| crystal | space group | theory | result |
|---|---|---|---|
| La3YO8 | Cm | PBEsol | unit cell volume 345.7 Å³; number of atoms in the cell 24 |
| Li2HOCl | P4mm | r2SCAN+D3(BJ) | unit-cell volume 55.37 Å³; number of formula units Z 1 |
| MgLiCuSnSe4 | I-4 | PET-OMAD-S (machine-learned potential) | cell volume 387.6 Å³; number of formula units Z 2 |
| KSnP | P6_3mc | LAK | conventional cell volume (6 atoms) 182.8 Å³; volume per atom 30.47 Å³ |
| CdGeN2 | R-3m | PBE | unit cell volume (hexagonal axes, 12 atoms) 137.0 Å³; volume per atom 11.41 Å³ |
| Co4ZrNbGe4 | Cmmm | HSE06 | unit-cell volume 276.9 Å³; number of formula units Z 2 |
| Li2InBiS4 | C2/m | vdW-DF | unit-cell volume (16 atoms) 348.3 Å³; volume per atom 21.77 Å³ |
| Sc2AlN3 | P2_1/m | PET-OMat-S (machine-learned potential) | conventional cell volume 126.5 Å³; number of atoms in the cell 12 |